Calculated properties

Experimentally, Cd(OH)2 (P-3m1) has a refractive index of 1.802 (at 589 nm, middle principal value). According to r2SCAN shifted to the HSE06 gap, Cd(OH)2 (space group Cm) has a n(0) of 1.74, an electronic dielectric constant of 3.03, a 589 nm refractive index of 1.77, an optical birefringence (λ → ∞) of 0.011, a Δn(589 nm) of 0.013 and an Abbe number of 35.

According to r2SCAN shifted to the HSE06 gap, tetragonal CdNpMoO6 (space group P4_2nm) has a n(0) of 2.49, an electronic dielectric constant of 6.21, a 589 nm refractive index of 3.13, an optical birefringence (λ → ∞) of 0.057, a Δn(589 nm) of 0.163 and a direct absorption edge (α = 1 μm⁻¹) of 2.09 eV.

According to r2SCAN+U shifted to the HSE06 gap, tetragonal Li2MnHfO4 (space group I-4m2) has a n(0) of 1.94, an electronic dielectric constant of 3.75, a 589 nm refractive index of 1.97, an optical birefringence (λ → ∞) of 0.033, a Δn(589 nm) of 0.034 and an Abbe number of 37.

According to r2SCAN+rVV10 shifted to the HSE06 gap, rhombohedral SrMgAsI (space group R-3m) has a n(0) of 2.34, an electronic dielectric constant of 5.50, a 589 nm refractive index of 2.53, an optical birefringence (λ → ∞) of 0.019, a Δn(589 nm) of 0.048 and a direct absorption edge (α = 1 μm⁻¹) of 3.12 eV.

At the r2SCAN+U+rVV10 shifted to the HSE06 gap level, triclinic Na2InVCl6 (space group P1) shows a n(0) of 1.94, an electronic dielectric constant of 3.76, a 589 nm refractive index of 1.68, an optical birefringence (λ → ∞) of 0.102, a Δn(589 nm) of 0.206 and a direct absorption edge (α = 1 μm⁻¹) of 1.90 eV.

At the r2SCAN shifted to the HSE06 gap level, tetragonal Ba4SnF10 (space group I4/m) shows a n(0) of 1.59, an electronic dielectric constant of 2.53, a 589 nm refractive index of 1.61, an optical birefringence (λ → ∞) of 0.000, a Δn(589 nm) of 0.001 and an Abbe number of 48.

According to r2SCAN shifted to the HSE06 gap, tetragonal Cu2HgO4 (space group I4_1/a) has a n(0) of 2.95, an electronic dielectric constant of 8.69, a 589 nm refractive index of 3.40, an optical birefringence (λ → ∞) of 0.607, a Δn(589 nm) of 0.886 and a direct absorption edge (α = 1 μm⁻¹) of 1.81 eV.

At the r2SCAN+rVV10 shifted to the HSE06 gap level, triclinic C12H14N2O3S (space group P-1) shows a n(0) of 1.78, an electronic dielectric constant of 3.17, a 589 nm refractive index of 1.83, an optical birefringence (λ → ∞) of 0.340, a Δn(589 nm) of 0.393 and an Abbe number of 20.

At the r2SCAN shifted to the HSE06 gap level, tetragonal Rb2NaPdF6 (space group I4/mmm) shows a n(0) of 1.56, an electronic dielectric constant of 2.44, a 589 nm refractive index of 1.59, an optical birefringence (λ → ∞) of 0.024, a Δn(589 nm) of 0.019 and an Abbe number of 30.

According to r2SCAN+rVV10 shifted to the HSE06 gap, triclinic C8H14N4O (space group P-1) has a n(0) of 1.69, an electronic dielectric constant of 2.87, a 589 nm refractive index of 1.73, an optical birefringence (λ → ∞) of 0.371, a Δn(589 nm) of 0.442 and an Abbe number of 22.

At the r2SCAN+rVV10 shifted to the HSE06 gap level, cubic Cs2AgHoCl6 (space group Fm-3m) (remark: 4f levels left out) shows a n(0) of 1.74, an electronic dielectric constant of 3.04, a 589 nm refractive index of 1.77, an Abbe number of 42, a direct absorption edge (α = 1 μm⁻¹) of 5.86 eV and a computed absorption onset relative to the band gap of 0.53 eV.

According to r2SCAN+rVV10 shifted to the HSE06 gap, Cs2SrCaAs2 (space group P-4m2) has a n(0) of 2.40, an electronic dielectric constant of 5.77, a 589 nm refractive index of 2.77, an optical birefringence (λ → ∞) of 0.019, a Δn(589 nm) of 0.030 and a direct absorption edge (α = 1 μm⁻¹) of 2.32 eV.

According to r2SCAN shifted to the HSE06 gap, K2Hg3F8 (space group C2/m) has a n(0) of 1.54, an electronic dielectric constant of 2.36, a 589 nm refractive index of 1.56, an optical birefringence (λ → ∞) of 0.040, a Δn(589 nm) of 0.044 and an Abbe number of 39.

According to r2SCAN+rVV10 shifted to the HSE06 gap, Rb2Pt3NpS6 (space group Fmmm) has a n(0) of 2.60, an electronic dielectric constant of 6.74, a 589 nm refractive index of 3.03, an optical birefringence (λ → ∞) of 0.301, a Δn(589 nm) of 0.740 and a direct absorption edge (α = 1 μm⁻¹) of 2.15 eV.

At the r2SCAN shifted to the HSE06 gap+SOC level, CsK2IrH6 (space group Fm-3m) shows a n(0) of 1.84, an electronic dielectric constant of 3.39, a 589 nm refractive index of 1.89, an Abbe number of 25, a direct absorption edge (α = 1 μm⁻¹) of 4.52 eV and a computed absorption onset relative to the band gap of 0.15 eV.

According to r2SCAN+rVV10 shifted to the HSE06 gap, monoclinic Rb2GeSe3 (space group C2/m) has a n(0) of 2.08, an electronic dielectric constant of 4.34, a 589 nm refractive index of 2.20, an optical birefringence (λ → ∞) of 0.118, a Δn(589 nm) of 0.131 and a direct absorption edge (α = 1 μm⁻¹) of 2.82 eV.